First-principles data

rhombohedral ordered PbS0.2Se0.4Te0.4 [#166], R-3m site ordering, fraction of unlike pairs = 43%
functional: r²SCAN
relative energy taking the R-3m atomic ordering with 29% unlike-species pairs as zero: -0.104 meV per atom

α-quartz SiO2, lithium diffusing interstitially, 1+ charge state
functional: r²SCAN
migration energy barrier along the [0 0 1] direction: 0.14 eV
upper limit on E_mig for 3D diffusion: 1.03 eV

orthorhombic Zr4Ga3Ge [#25]
functional: r²SCAN
Zr 4d orbital occupancy per atom: 3.0
band center ε_4d − E_F of occupied Zr states: -1.68 eV
Ga 4s orbital occupancy per atom: 1.1
band center ε_4s − E_F of occupied Ga states: -6.61 eV
Ga 4p orbital occupancy per atom: 2.4
band center ε_4p − E_F of occupied Ga states: -2.47 eV

monoclinic Pb7O4(BO3)Br3 [#15]
functional: SCAN
formation enthalpy: -1.4 eV per atom

rhombohedral ordered Zr0.25Ti0.75Te2 [#166], free-standing 2D crystal, layer count 2
functional: r2SCAN+D3(BJ)
energy of cleavage: 0.4 J/m2

hexagonal Hf3Cu4Ge2 [#189]
functional: r²SCAN
bulk modulus B_0: 155 GPa

monoclinic NiIrSe4 [#12]
functional: r2SCAN+rVV10
stiffness coefficient c46: -10.7 GPa

Ba2BiTaO6 [C2/m], +3% biaxial strain in the (100) plane
functional: PBEsol
E(ε) − E(0): 22.84 meV per atom
mean in-plane normal stress in the tension-positive convention: 7.447 GPa

(1 1 1) CsCl-type CaPd surface [#221], terminated by Pd over Ca
functional: r²SCAN
work function φ: 3.7 eV

trigonal ordered Hf0.5Zr1.5N [#164]
functional: r²SCAN
formation enthalpy: -1.3 eV per atom

hexagonal Rh3Ir [#194]
functional: PBEsol+DMFT
largest local d moment surviving at long times in the paramagnet: 0.143 μ_B
largest instantaneous d-shell magnetic moment: 1.311 μ_B
quasiparticle mass renormalisation: 1.169

GeSiON2 [P21]
functional: r²SCAN
remark: signs depend on the cell's orientation
lattice contribution to the linear electro-optic coefficient r22: -0.07 pm/V
lattice contribution to the linear electro-optic coefficient r32: 0.38 pm/V
lattice contribution to the linear electro-optic coefficient r61: 0.04 pm/V
lattice contribution to the linear electro-optic coefficient r12: -0.11 pm/V
lattice contribution to the linear electro-optic coefficient r43: 0.15 pm/V
lattice contribution to the linear electro-optic coefficient r52: 0.36 pm/V